rhombohedral perovskite CsGeI3 by r²SCAN+rVV10 => calculated density 4.63 g/cm^3, energy relative to competing phases -14 meV/atom, cohesive energy 2.77 eV atom⁻¹
tetragonal ThI2Br2 in #82 by r²SCAN+rVV10 => volume 36 Å³ per atom
tetragonal Tl2PtI6 in #128, compare: mixture by RPBE against the same mixture => RPBE formation energy with respect to the mixture of competing phases -3 meV/atom
tetragonal BaRu2Sb2 in #139, compare: mixture by PBEsol against the same mixture => PBEsol energy relative to the mixture of competing phases 60 meV/atom
monoclinic Nb2O3I2Br2 in #5 by r²SCAN+rVV10 => calculated density 4.55 g/cm^3, energy relative to competing phases 42 meV/atom, cohesive energy 4.86 eV atom⁻¹
orthorhombic TiMoN2 in #44, (001) in-plane biaxial strain of -0.8% by r²SCAN => strain energy per atom 3.470 meV/atom, average of the two in-plane principal stresses (tension taken as positive) -6.817 GPa
hexagonal HfWN2 in #187 by LDA => density of states N(E) averaged over approximately EF ± 0.2 eV 0.188 states/eV per atom, avg. Fermi velocity vF 2.848 10⁵ m/s
tetragonal Re2Al in #139, Vac(Al)^{0} center, cell size N_atoms = 27 by PBEsol => density of states N(E) averaged over approximately EF ± 0.4 eV 0.470 states/eV per atom
hexagonal Sc2In in #194 by RPBE => ΔEf -0.4 eV atom⁻¹
Pb3CdCl8 in R-3m by vdW-DF3-opt2 => total magnetic moment per atom 0.0 μB per atom
hexagonal La3CuGeS7 in #173 by r²SCAN => calculated density 4.69 g/cm^3, energy relative to competing phases -59 meV/atom, cohesive energy 5.16 eV atom⁻¹
tetragonal GaAlP2 in #115 by PBEsol => volume 20 Å³ per atom